Computed values

Compound, Space group, Method, Result
Ag₄Cd₂Si₂Se₇S, "Pm, monoclinic", GGA-PBEsol, unit cell volume (16 atoms) 391.2 Å³
TaPd₅Zn₄, "P4/mmm, tetragonal", r²SCAN-L, unit cell volume (Z = 1) 146.7 Å³; volume per atom 14.67 Å³
Li₃NiFe₅F₁₈, "P321, trigonal", r²SCAN+U, unit cell volume 302.4 Å³; number of formula units Z 1
PtPd₂NiSi₄, "Pm, monoclinic", GGA-PBE, unit cell volume 115.5 Å³; number of atoms in the cell 8
K₂Ba₂O₃, "C2/m, monoclinic", r²SCAN, unit cell volume (14 atoms) 340.2 Å³; volume per atom 24.30 Å³
Ti₃Au₄, "I4/mmm, tetragonal", r²SCAN, unit cell volume (Z = 2) 235.9 Å³; volume per atom 16.85 Å³
LuCuNCl, "P3m1, trigonal", PET-OMat-S (machine-learned potential), unit cell volume 70.29 Å³; number of formula units Z 1
NpAl3, Pm-3m, r²SCAN, unit cell volume 77.68 Å³; number of formula units Z 1
GaScN₂, "P3m1, trigonal", SCAN, unit cell volume 51.62 Å³; number of formula units Z 1
AlN, P-6m2, GGA-PBEsol, unit cell volume (Z = 1) 17.66 Å³
La2S3, Pnma, HSE, unit cell volume (Z = 4) 499.8 Å³
Ti₂NbCu₃, "P3m1, trigonal", DFT-LDA, unit cell volume 82.29 Å³; number of formula units Z 1
Lu₄HfN₅, "I4/mmm, tetragonal", r²SCAN, unit cell volume 256.8 Å³; number of formula units Z 2
Mg2Hf2AsP3, Pm, r²SCAN, unit cell volume (8 atoms) 153.4 Å³; volume per atom 19.17 Å³
Fe₃Ni₂, "C2/m, monoclinic", EAM (force field), unit cell volume (Z = 2) 113.8 Å³; volume per atom 11.38 Å³
WSi2, P6/mmm, GGA-PBEsol, unit cell volume (Z = 1) 41.23 Å³